DFT results

## chalcopyrite cadmium silicon diarsenide
AMSET without the carriers' screening of phonons (r2SCAN's bands fitted to HSE06's, with spin-orbit coupling) results
mobility of electrons at 300 K by AMSET: 2180 cm²/(V s)
peak power factor with electrons at 300 K by AMSET: 8.1 μW/(cm K²)
Seebeck coefficient with 10¹⁹ electrons per cm³ at 300 K by AMSET: -64 μV/K
peak figure of merit with electrons at 300 K for an assumed lattice: 0.21
mobility of electrons at 300 K by AMSET along the second-best axis: 1953 cm²/(V s)
rate at which polar phonons scatter electrons in the pure crystal at 300 K: 8.2 per ps

## orthorhombic HfZrNi4B4 [Cmmm], +3.6% shear strain between [001] and [010]
DFT-PBEsol results
lowest optical phonon at the zone centre (negative if imaginary): 145.2 cm⁻¹

## orthorhombic Na2FeSe2 [Ibam]
PBEsol+DMFT results
remark: not the ground state
largest lasting moment of a d shell in the paramagnet: 3.762 μB
largest instantaneous moment of a d shell: 3.798 μB

## monoclinic RbInAs4 [C2]
r2SCAN+rVV10 results
volume: 31 Å³ per atom